Calculated properties

DFT (r2SCAN) run on ZnGeO3 in C2/c finished: volume of the conventional unit cell = 447.2 Å³, number of formula units Z = 8, volume per atom = 11.18 Å³
PET-OMat-S (machine-learned potential) run on Eu-Co-Ag compound Eu2CoAg in P4/mmm finished: unit cell volume = 96.71 Å³, number of formula units Z = 1
r2SCAN+rVV10 run on Sn3SbAs in R-3m finished: volume of the conventional unit cell (hexagonal axes) = 811.5 Å³, number of atoms in the cell = 30
DFT (r2SCAN) run on BaBe2Sb2 in I4/mmm finished: unit cell volume = 245.5 Å³, number of atoms in the cell = 10
SCAN+rVV10 run on Hf-Ti-Al compound Hf2TiAl in P4/mmm finished: unit cell volume (Z = 1) = 73.80 Å³
DFT (r2SCAN) run on Mg-Y-Cu compound MgYCu4 in F-43m finished: cell volume = 368.9 Å³, number of atoms in the cell = 24
r2SCAN+D3(BJ)-ATM run on V2O5 in P-1 finished: volume of the conventional unit cell (Z = 2) = 179.4 Å³
DFT (r2SCAN) run on Mg4Pd3In in P4/mmm finished: unit cell volume (8 atoms) = 136.4 Å³
r2SCAN+rVV10 run on Ba2GeTe2F2 in P-4m2 finished: unit cell volume = 201.6 Å³, number of formula units Z = 1
r2SCAN+U+rVV10 run on magnesium vanadium chloride Mg2VCl6 in C2/m finished: unit cell volume = 395.5 Å³, number of atoms in the cell = 18
optB88-vdW run on Ba4Sn2SeS7 in P1 finished: unit cell volume = 435.5 Å³, number of formula units Z = 1, volume per atom = 31.11 Å³
hybrid DFT (HSE06) run on SrCaMg4In2Sn2 in Amm2 finished: volume of the unit cell = 548.6 Å³, number of formula units Z = 2
WC run on Ta-Rh-Ni-Cu compound TaRhNiCu in I-4m2 finished: volume of the unit cell (Z = 2) = 105.9 Å³
r2SCAN+rVV10 run on Pt-Cu-Zn compound Pt2CuZn in I4/mmm finished: unit-cell volume = 217.8 Å³, number of formula units Z = 4
DFT (r2SCAN) run on ScV4Ru5 in P4/mmm finished: conventional cell volume = 139.5 Å³, number of atoms in the cell = 10, volume per atom = 13.95 Å³
r2SCAN+rVV10 run on Na2Al2O(BO3)2 in P312 finished: cell volume (13 atoms) = 151.6 Å³
PET-OMAD-S (machine-learned potential) run on K3AuS2 in R-3c finished: unit cell volume (hexagonal axes) = 1110 Å³, number of atoms in the cell = 36, volume per atom = 30.83 Å³
DFT (r2SCAN) run on K-Ir-In compound KIr2In9 in P6/mmm finished: cell volume V = 297.4 Å³, number of formula units Z = 1
DFT (r2SCAN) run on La3Zn3Al2 in Cmcm finished: conventional cell volume (32 atoms) = 771.5 Å³
DFT (r2SCAN) run on InGaSbN3 in I4mm finished: volume of the conventional unit cell (Z = 2) = 158.5 Å³, volume per atom = 13.21 Å³
DFT (PBEsol) run on gold zirconium sulfide Au4ZrS4 in I-42m finished: unit cell volume = 397.0 Å³, number of atoms in the cell = 18
SevenNet-0 (machine-learned potential) run on W4GaTe4Se4 in F-43m finished: unit cell volume = 1240 Å³, number of atoms in the cell = 52
DFT-LDA run on Sc-Rh-Ag compound ScRhAg2 in I4/mmm finished: cell volume V = 126.1 Å³, number of atoms in the cell = 8
DFT (r2SCAN) run on La-Ag-Ga compound La2AgGa in Fm-3m finished: cell volume (Z = 4) = 440.9 Å³, volume per atom = 27.56 Å³